[r2SCAN+rVV10] tetragonal thallium gallium telluride (space group I4/mcm), (1 0 0) surface plane: surface energy per unit area = 0.32 J m⁻²
[DFT (r2SCAN)] orthorhombic Hf₃Sc (space group Cmcm), (1 0 0) surface plane: surface energy per unit area = 1.86 J m⁻²
[DFT (r2SCAN)] monoclinic BePV₂ (space group P2₁/m), (1 0 1̄) surface plane: surface energy per unit area = 2.56 J m⁻²
[DFT (r2SCAN)] tetragonal IrNiO₆Sr₂ (space group I4/m), (1 0 0) surface plane, 5.5 Å thick layer: surface energy per unit area = 1.34 J m⁻²